At the SevenNet-l3i5 (machine-learned potential) level, Sc3BiSe2 (Immm) shows a volume of the conventional unit cell (Z = 2) of 271.2 Å³.
At the r²SCAN level, CdNi2B (C2/m) shows a volume of the conventional unit cell (16 atoms) of 181.1 Å³.
At the GGA-PBEsol level, Sn4Cd2S3Se3 (P2/m) shows a volume of the conventional unit cell of 285.8 Å³, a number of formula units Z of 1 and a volume per atom of 23.82 Å³.
According to HSEsol, Sr3BiO3Br3 (P31m) has a volume of the conventional unit cell (10 atoms) of 288.5 Å³ and a volume per atom of 28.85 Å³.
According to GGA-PBEsol, YCa3 (Cmmm) has a volume of the conventional unit cell of 296.9 Å³, a number of formula units Z of 2 and a volume per atom of 37.11 Å³.
According to HISS, LaScPt2Zn (I-4m2) has a volume of the conventional unit cell of 209.5 Å³ and a number of formula units Z of 2.
At the GGA-PBEsol level, SnCuAgNi4Sb (I-4m2) shows a volume of the conventional unit cell (Z = 4) of 432.7 Å³.
At the CHGNet 0.3.0+D3(BJ) (machine-learned potential) level, dimorphite (tetraarsenic trisulfide) (remark: doubtful: it relaxed to a cell whose proportions differ from the given one's by over 8%) shows a volume of the conventional unit cell of 593.7 Å³, a number of formula units Z of 4 and a volume per atom of 21.20 Å³.
According to r²SCAN, Al4GaY2Si (Amm2) has a volume of the conventional unit cell of 304.0 Å³, a number of formula units Z of 2 and a volume per atom of 19.00 Å³.
According to HSE, Al2Ga3N3P2 (R3m) has a volume of the conventional unit cell (hexagonal axes) of 430.9 Å³ and a number of formula units Z of 3.
At the PBE+D3(BJ) level, ReMoS3Se (P3m1) shows a volume of the conventional unit cell (6 atoms) of 104.9 Å³.
At the PET-OMAD-S (machine-learned potential) level, ZrMo5N6 (C2/m) shows a volume of the conventional unit cell (Z = 2) of 243.3 Å³.
According to r²SCAN, GaScAlYN4 (Cm) has a volume of the conventional unit cell (Z = 2) of 190.4 Å³.
According to GGA-PBEsol, trirutile-type nickel tantalate has a volume of the conventional unit cell of 201.0 Å³ and a number of formula units Z of 2.
At the SevenNet-0 (machine-learned potential) level, AlLaSi (I4_1md) shows a volume of the conventional unit cell (Z = 4) of 274.7 Å³.
At the r²SCAN level, RuNbSi (Ima2) shows a volume of the conventional unit cell of 526.7 Å³ and a number of atoms in the cell of 36.